Computed values

Formula & Symmetry & Case & Theory & Remark & E_surf [J/m²] & experimental value \\
\hline
HfTiO4 (001) & P2_1, monoclinic & - & DFT-r2SCAN & - & 1.30 & - \\
Ti8Ta (110) & I4/mmm, tetragonal & slab thickness = 18.4 Å & r²SCAN+D3(BJ)-ATM & - & 2.01 & - \\
Hf2ZnN (20-21) & P6_3/mmc, hexagonal & - & DFT-r2SCAN & - & 1.84 & - \\
NaPd4Zn8 (100) & I4/mmm, tetragonal & - & DFT-r2SCAN & - & 1.04 & - \\
HfCuSiAs (102) & P4/nmm, tetragonal & - & DFT-r2SCAN & - & 1.36 & - \\
Sr3Ga3Ge2TaO14 & P321 & (11-21) surface & DFT-r2SCAN & - & 1.08 & - \\
BaPd2Bi2 (100) & P2_1/m, monoclinic & - & DFT-r2SCAN & - & 0.60 & - \\
Fe5Co2 (0001) & R-3m, rhombohedral & - & r²SCAN+rVV10 & - & 3.18 & - \\
LiY2Mg2AlB12 & Pmm2 & (111) surface & DFT-r2SCAN & - & 1.93 & - \\
Ra2TeF2 (101) & I4/mmm, tetragonal & slab thickness = 8.5 Å & DFT-r2SCAN & - & 0.49 & - \\
CrTc2O2F7 (203) & C2/c, monoclinic & - & r²SCAN+U & may be polar & 1.04 & - \\
Pd4AuIn & C2/m & (100) surface, 8.4 Å film & PET-MAD-S 1.6 (machine-learned potential) & - & 1.61 & - \\
Ba2Ni2Rh & R-3m & (0001) surface, ending in Ba over Ni & r²SCAN+rVV10 & - & 0.34 & - \\
Sn3Ge5C2 (100) & Imm2, orthorhombic & slab thickness = 7.7 Å & rev-vdW-DF2 & - & 0.67 & - \\
Sc8C5 (0001) & R-3m, rhombohedral & - & r²SCAN+rVV10 & - & 1.56 & - \\
rutile TiO2 (101) & P4_2/mnm, tetragonal & terminated by O over Ti & DFT-r2SCAN & - & 1.27 & TiO2 (rutile, P42/mnm): mean surface energy = 2.2 J/m² (calorimetry) \\
Sc2O3 (01-12) & R-3c, rhombohedral & terminated by O over Sc & DFT-r2SCAN & - & 1.35 & - \\
Zn2SeTe (110) & I-42d, tetragonal & slab thickness = 18.6 Å & WC & doubtful: it includes the strain energy of another functional's geometry & 0.42 & - \\
CaMgTe2 (10-11) & P-3m1, trigonal & - & r²SCAN+rVV10 & may be polar & 1.06 & - \\
InAl3Sb4 (331) & P-43m, cubic & - & r²SCAN+rVV10 & may be polar & 0.82 & - \\
NiGeSb (100) & Pbca, orthorhombic & nonmagnetic calculation & r²SCAN+rVV10 & - & 1.22 & - \\
Li3Zn4NbS8 (120) & P2, monoclinic & - & DFT-r2SCAN & - & 0.46 & - \\
Y5Ge4 (100) & Cmce, orthorhombic & - & DFT-r2SCAN & - & 1.10 & - \\
Sb5Se8 (001) & F-43m, cubic & slab thickness = 5.8 Å & HSEsol & doubtful: it includes the strain energy of another functional's geometry & 0.11 & - \\
PdTiF6 & Fm-3m & (100) surface & DFT-r2SCAN & - & 0.35 & - \\
MgNi3O7 (001) & P-1, triclinic & nonmagnetic calculation & DFT-r2SCAN & may be polar & 0.72 & - \\
Sb2S3 & P21/m & (011) surface, ending in 2 Sb over S & r²SCAN+rVV10 & - & 0.28 & - \\
BaBePH (11-20) & P3m1, trigonal & slab thickness = 13.9 Å & DFT-r2SCAN & - & 0.57 & - \\
LaRh & P63/mmc & (21-31) surface & DFT-r2SCAN & - & 0.32 & - \\
Nb2TeBr3 (110) & C2/m, monoclinic & - & r²SCAN+D4 & - & 0.18 & - \\
CuAu-ordered GaAlAs2 (112) & - & - & r²SCAN+rVV10 & - & 0.92 & - \\
Sr2RuIrO6 (10-11) & R-3, rhombohedral & terminated by half a plane of Ru over O & DFT-r2SCAN & - & 1.52 & - \\